First-principles data

monoclinic Al2Ge2O7 [C2/c, monoclinic] / harmonic phonons in HSE06 (as a correction to r²SCAN's) / vibrational entropy at 298 K by HSE06: 166 J/(mol K) / harmonic heat capacity at 298 K by HSE06: 183 J/(mol K) / ratio of the lowest phonon gap's upper edge to its lower (1 if there is no gap) by HSE06: 1.09 / highest phonon at Γ without the LO shift by HSE06: 992 cm⁻¹ / most imaginary phonon (negative, or 0 if there is none) by HSE06: 0 cm⁻¹ / lowest optical phonon at Γ (negative if imaginary) by HSE06: 106 cm⁻¹
rhombohedral intermetallic Ca2RhZn3 [R-3m, rhombohedral] / PBEsol+DMFT / electronic heat capacity coefficient γ: 8.064 mJ/(mol K²)
orthorhombic intermetallic Hf2Pt3Ni3 [Pmmm, orthorhombic] / PBEsol+DMFT / electronic heat capacity coefficient γ: 4.664 mJ/(mol K²)
trigonal intermetallic WMo2 [P-3m1, trigonal] / DFT (r2SCAN) / energy above hull: 5 meV/atom / cohesive energy: 6.41 eV/atom / states at Fermi level: 0.49 per eV per atom / unenhanced Sommerfeld coefficient: 3.42 mJ/(mol K²) / density: 13.22 g/cm³ / formation energy with spin-orbit coupling: 0.008 eV/atom
rhombohedral titanium cobalt silicide TiCoSi4(11-20) surface [R-3m, rhombohedral], 3.6 Å thin film / PBEsol+DMFT / electronic heat capacity coefficient γ: 10.278 mJ/(mol K²)
hexagonal zirconium oxide Zr3O [P6_322, hexagonal] / DFT (r2SCAN) / energy above hull: 7 meV/atom / cohesive energy: 6.49 eV/atom / states at Fermi level: 0.69 per eV per atom / unenhanced Sommerfeld coefficient: 6.48 mJ/(mol K²) / density: 6.70 g/cm³
monoclinic beryllium cadmium telluride BeCd3Te4 [Cm, monoclinic] / DFT-PBEsol / mean linear thermal expansion coefficient at 300 K: 5.114 10⁻⁶/K / mean Grüneisen parameter at 300 K: 0.525 / heat capacity at constant pressure at 300 K: 190.08 J/(mol K) / entropy at 298.15 K: 344.32 J/(mol K)
VAs2O7 [P21] / r²SCAN+U / isochoric heat capacity (50 K): 27 J/(mol K) / isochoric heat capacity (100 K): 71 J/(mol K) / isochoric heat capacity (200 K): 137 J/(mol K) / isochoric heat capacity (298 K): 176 J/(mol K) / isochoric heat capacity (600 K): 224 J/(mol K) / isochoric heat capacity (1000 K): 239 J/(mol K)
orthorhombic lanthanum manganese boride LaMn2B2 [Fmmm, orthorhombic] / PBEsol+DMFT / electronic heat capacity coefficient γ: 24.905 mJ/(mol K²)
tetragonal Ni2GeS4 [I-42m, tetragonal] / PBEsol+DMFT / electronic heat capacity coefficient γ: 18.851 mJ/(mol K²)
cubic ordered Rb0.5K0.5Si [P23, cubic] / r²SCAN, harmonic / ratio of the lowest phonon gap's upper edge to its lower (1 if there is no gap) by r2SCAN: 1.7 / zero-point energy by r2SCAN: 29.6 meV per atom / vibrational entropy at 298 K by r2SCAN: 78.8 J/(mol K)
orthorhombic hafnium cobalt silicide Hf2Co2Si [Cmmm, orthorhombic] / DFT (r2SCAN) / energy above hull: 261 meV/atom / cohesive energy: 5.76 eV/atom / states at Fermi level: 0.68 per eV per atom / unenhanced Sommerfeld coefficient: 8.05 mJ/(mol K²) / density: 10.73 g/cm³ / formation energy with spin-orbit coupling: -0.392 eV/atom
orthorhombic intermetallic Mn3CuAl4 [Pmmm, orthorhombic] / PBEsol+DMFT / electronic heat capacity coefficient γ: 108.56 mJ/(mol K²)
tetragonal intermetallic Ba2Mg4InGa3 [P-4m2, tetragonal] / DFT (r2SCAN) / energy above hull: 71 meV/atom / cohesive energy: 2.51 eV/atom / states at Fermi level: 0.55 per eV per atom / unenhanced Sommerfeld coefficient: 12.9 mJ/(mol K²) / density: 4.29 g/cm³
tetragonal intermetallic LaCoPb [P4/nmm, tetragonal] / PBEsol+DMFT / electronic heat capacity coefficient γ: 31.38 mJ/(mol K²)
hexagonal scandium niobium boride ScNb2B6 [P6/mmm, hexagonal] / PBEsol+DMFT / electronic heat capacity coefficient γ: 4.932 mJ/(mol K²)
MgNiGe [Pnma] / DFT (r2SCAN) / vibrational entropy (50 K): 6.9 J/(mol K) / vibrational entropy (100 K): 26.7 J/(mol K) / vibrational entropy (200 K): 64.5 J/(mol K) / vibrational entropy (298 K): 91.2 J/(mol K) / vibrational entropy (600 K): 141.6 J/(mol K) / vibrational entropy (1000 K): 179.4 J/(mol K)
hexagonal Laves phase FeBe2 / r²SCAN, quasi-harmonic to first order, at constant pressure, with the electrons' part, if any / heat capacity at constant pressure at 300 K by r2SCAN: 53.1 J/(mol K)
beta1-NdMg3 / r²SCAN+rVV10, harmonic, at constant volume / harmonic heat capacity at 298 K by r2SCAN: 94.0 J/(mol K)
orthorhombic intermetallic Sr2Pt3 [Cmce, orthorhombic] / DFT (r2SCAN) / energy above hull: 0.0 meV/atom / cohesive energy: 5.07 eV/atom / states at Fermi level: 0.26 per eV per atom / unenhanced Sommerfeld coefficient: 3.10 mJ/(mol K²) / density: 10.89 g/cm³ / formation energy with spin-orbit coupling: -0.905 eV/atom
monoclinic Sr3B2S6 [C2/c, monoclinic] / DFT (r2SCAN) / vibrational entropy (50 K): 34 J/(mol K) / vibrational entropy (100 K): 108 J/(mol K) / vibrational entropy (200 K): 229 J/(mol K) / vibrational entropy (298 K): 315 J/(mol K) / vibrational entropy (600 K): 487 J/(mol K) / vibrational entropy (1000 K): 623 J/(mol K)
monoclinic nickel boride NiB [C2/m, monoclinic] / PBEsol+DMFT / electronic heat capacity coefficient γ: 0.822 mJ/(mol K²)
Na3La2PaSe6 [C2/m] / r²SCAN+rVV10 / energy above hull: 29 meV/atom / cohesive energy: 4.73 eV/atom / states at Fermi level: 0.47 per eV per atom / unenhanced Sommerfeld coefficient: 13.2 mJ/(mol K²) / density: 5.33 g/cm³ / formation energy with spin-orbit coupling: -1.818 eV/atom
Ti6CrFe5 [Immm] / DFT (r2SCAN) / energy above hull: 33 meV/atom / cohesive energy: 4.73 eV/atom / states at Fermi level: 0.58 per eV per atom / unenhanced Sommerfeld coefficient: 16.6 mJ/(mol K²) / density: 6.30 g/cm³